NiSnTh in F-43m, No. 216 by r2SCAN => mean electronic permittivity 25.58